Simulation summary

Hf2FeGe (space group P2_1/m); DFT (r2SCAN); Hf 5d contribution to N(EF) in states per eV per Hf atom: 0.55; Fe 3d contribution to N(EF) in states per eV per Fe atom: 0.36; Ge 4s contribution to N(EF) in states per eV per Ge atom: 0.012; Ge 4p contribution to N(EF) in states per eV per Ge atom: 0.12
1T-TiSeS (space group P3m1); r2SCAN+rVV10; Ti 3d contribution to N(EF) in states per eV per Ti atom: 0.22; Se 4p contribution to N(EF) in states per eV per Se atom: 0.045; S 3p contribution to N(EF) in states per eV per S atom: 0.049
Ca2IrPtAl4 (space group Amm2); DFT (r2SCAN); Ca 3d contribution to N(EF) in states per eV per Ca atom: 0.35; Ir 5d contribution to N(EF) in states per eV per Ir atom: 0.37; Pt 5d contribution to N(EF) in states per eV per Pt atom: 0.15; Al 3p contribution to N(EF) in states per eV per Al atom: 0.43
Np6PuO12 (space group P-1); r2SCAN+U; Np 6d contribution to N(EF) in states per eV per Np atom: 0.023; Np 5f contribution to N(EF) in states per eV per Np atom: 1.21; Pu 6d contribution to N(EF) in states per eV per Pu atom: 0.018; Pu 5f contribution to N(EF) in states per eV per Pu atom: 0.66; O 2p contribution to N(EF) in states per eV per O atom: 0.069
Tl3Pu2HfSe6 (space group C2/m); r2SCAN+rVV10; Tl 6s contribution to N(EF) in states per eV per Tl atom: 0.002; Tl 6p contribution to N(EF) in states per eV per Tl atom: 0.056; Pu 6d contribution to N(EF) in states per eV per Pu atom: 0.20; Pu 5f contribution to N(EF) in states per eV per Pu atom: 2.77; Hf 5d contribution to N(EF) in states per eV per Hf atom: 0.58; Se 4p contribution to N(EF) in states per eV per Se atom: 0.035
Sc6Ru5Ir (space group Immm); DFT (r2SCAN); Sc 3d contribution to N(EF) in states per eV per Sc atom: 0.41; Ru 4d contribution to N(EF) in states per eV per Ru atom: 0.59; Ir 5d contribution to N(EF) in states per eV per Ir atom: 0.28
Sr3Ga2Si4 (space group C2/m); DFT (r2SCAN); Sr 4d contribution to N(EF) in states per eV per Sr atom: 0.078; Ga 4s contribution to N(EF) in states per eV per Ga atom: 0.017; Ga 4p contribution to N(EF) in states per eV per Ga atom: 0.028; Si 3p contribution to N(EF) in states per eV per Si atom: 0.13
BaMg2InSn (space group P4/nmm); DFT (r2SCAN); Ba 5d contribution to N(EF) in states per eV per Ba atom: 0.34; In 5s contribution to N(EF) in states per eV per In atom: 0.056; In 5p contribution to N(EF) in states per eV per In atom: 0.57; Sn 5s contribution to N(EF) in states per eV per Sn atom: 0.009; Sn 5p contribution to N(EF) in states per eV per Sn atom: 0.47
CuSbSe2 (space group Pm); r2SCAN+rVV10; Cu 3d contribution to N(EF) in states per eV per Cu atom: 0.041; Sb 5s contribution to N(EF) in states per eV per Sb atom: 0.00; Sb 5p contribution to N(EF) in states per eV per Sb atom: 0.007; Se 4p contribution to N(EF) in states per eV per Se atom: 0.024
TiTa2Se4S2 (space group P3m1); r2SCAN+rVV10; Ti 3d contribution to N(EF) in states per eV per Ti atom: 1.13; Ta 5d contribution to N(EF) in states per eV per Ta atom: 0.79; Se 4p contribution to N(EF) in states per eV per Se atom: 0.12; S 3p contribution to N(EF) in states per eV per S atom: 0.084
Zr2AgAl (space group I4/mmm); DFT (r2SCAN); Zr 4d contribution to N(EF) in states per eV per Zr atom: 1.23; Ag 4d contribution to N(EF) in states per eV per Ag atom: 0.087; Al 3p contribution to N(EF) in states per eV per Al atom: 0.29
Sc2MgIn9 (space group P4/mmm); DFT (r2SCAN); Sc 3d contribution to N(EF) in states per eV per Sc atom: 0.72; In 5s contribution to N(EF) in states per eV per In atom: 0.14; In 5p contribution to N(EF) in states per eV per In atom: 0.27
Sc2InSb (space group I-4m2); DFT (r2SCAN); Sc 3d contribution to N(EF) in states per eV per Sc atom: 0.66; In 5s contribution to N(EF) in states per eV per In atom: 0.015; In 5p contribution to N(EF) in states per eV per In atom: 0.33; Sb 5s contribution to N(EF) in states per eV per Sb atom: 0.011; Sb 5p contribution to N(EF) in states per eV per Sb atom: 0.090
Y8Pd2Au (space group C2/m); DFT (r2SCAN); Y 4d contribution to N(EF) in states per eV per Y atom: 1.04; Pd 4d contribution to N(EF) in states per eV per Pd atom: 0.16; Au 5d contribution to N(EF) in states per eV per Au atom: 0.15
Na2AuSn3 (space group P63/mmc); DFT (r2SCAN); Au 5d contribution to N(EF) in states per eV per Au atom: 0.048; Sn 5s contribution to N(EF) in states per eV per Sn atom: 0.045; Sn 5p contribution to N(EF) in states per eV per Sn atom: 0.17
Mn3FeAs2 (space group Ibam); DFT (r2SCAN); Mn 3d contribution to N(EF) in states per eV per Mn atom: 0.30; Fe 3d contribution to N(EF) in states per eV per Fe atom: 0.52; As 4s contribution to N(EF) in states per eV per As atom: 0.004; As 4p contribution to N(EF) in states per eV per As atom: 0.13
Hf3Nb2B6 (space group Cmmm); DFT (r2SCAN); Hf 5d contribution to N(EF) in states per eV per Hf atom: 0.40; Nb 4d contribution to N(EF) in states per eV per Nb atom: 0.50; B 2p contribution to N(EF) in states per eV per B atom: 0.067
La12RuIr6 (space group R-3); DFT (r2SCAN); La 5d contribution to N(EF) in states per eV per La atom: 0.56; La 4f contribution to N(EF) in states per eV per La atom: 0.044; Ru 4d contribution to N(EF) in states per eV per Ru atom: 0.094; Ir 5d contribution to N(EF) in states per eV per Ir atom: 0.098
La3Cu2Au4 (space group C2/m); DFT (r2SCAN); La 5d contribution to N(EF) in states per eV per La atom: 1.07; La 4f contribution to N(EF) in states per eV per La atom: 0.14; Cu 3d contribution to N(EF) in states per eV per Cu atom: 0.072; Au 5d contribution to N(EF) in states per eV per Au atom: 0.058
Ta6CrPt (space group I4/mmm); DFT (r2SCAN); Ta 5d contribution to N(EF) in states per eV per Ta atom: 0.46; Cr 3d contribution to N(EF) in states per eV per Cr atom: 0.70; Pt 5d contribution to N(EF) in states per eV per Pt atom: 0.46
K2LiCdF6 (space group Fm-3m); DFT (r2SCAN); Cd 4d contribution to N(EF) in states per eV per Cd atom: 0.71; F 2p contribution to N(EF) in states per eV per F atom: 0.54
Tl2EuCl8 (space group P2/c); r2SCAN+rVV10; Tl 6s contribution to N(EF) in states per eV per Tl atom: 0.17; Tl 6p contribution to N(EF) in states per eV per Tl atom: 0.003; Eu 5d contribution to N(EF) in states per eV per Eu atom: 0.027; Eu 4f contribution to N(EF) in states per eV per Eu atom: 3.58; Cl 3p contribution to N(EF) in states per eV per Cl atom: 0.052
TiRhPdGa (space group I-4m2); DFT (r2SCAN); Ti 3d contribution to N(EF) in states per eV per Ti atom: 0.40; Rh 4d contribution to N(EF) in states per eV per Rh atom: 0.16; Pd 4d contribution to N(EF) in states per eV per Pd atom: 0.13; Ga 4s contribution to N(EF) in states per eV per Ga atom: 0.004; Ga 4p contribution to N(EF) in states per eV per Ga atom: 0.15
Ca2Ru2Si2C (space group C2/m); DFT (r2SCAN); Ca 3d contribution to N(EF) in states per eV per Ca atom: 0.28; Ru 4d contribution to N(EF) in states per eV per Ru atom: 0.47; Si 3p contribution to N(EF) in states per eV per Si atom: 0.24; C 2p contribution to N(EF) in states per eV per C atom: 0.18